## B1 sodium hydride
r2SCAN+rVV10 results
conventional cell volume: 109.1 Å³
number of formula units Z: 4